DFT results

Ca2Ir3Sn5 (space group Cmc21) by r2SCAN meta-GGA => ΔE_f -0.53 eV per atom
Cs2Eu(CO3)2 (space group No. 166) by r2SCAN meta-GGA => ΔE_f -2.10 eV per atom
ScAl3O6 (space group No. 60) by r2SCAN meta-GGA => ΔE_f -3.36 eV per atom
Bi6CdO4(PO4)4 (space group No. 2) by r2SCAN meta-GGA => ΔE_f -1.94 eV per atom
pyrite-type CoSe2 by revTPSS => ΔE_f -0.30 eV per atom; vs experiment: formation enthalpy = -0.32 eV/atom (298.15 K, from cell measurements at 343 to 431 K, electrochemical cell)
YZrInGa (space group P4mm) by TPSS => ΔE_f -0.50 eV per atom
CsAlF4 (space group Pnma) by r2SCAN meta-GGA => ΔE_f -3.65 eV per atom
Pb3SnS2Se2 (space group No. 65) by HSE06 hybrid DFT => ΔE_f -0.52 eV per atom
PbCu2O2 (space group No. 15) by r2SCAN meta-GGA => ΔE_f -0.79 eV per atom
CaYAu2Ga4 (space group Amm2) by r2SCAN meta-GGA => ΔE_f -0.69 eV per atom
Y2CoC (space group No. 71) by r2SCAN meta-GGA => ΔE_f -0.30 eV per atom
Ti2Rh3Cu (space group No. 164) by r2SCAN meta-GGA => ΔE_f -0.72 eV per atom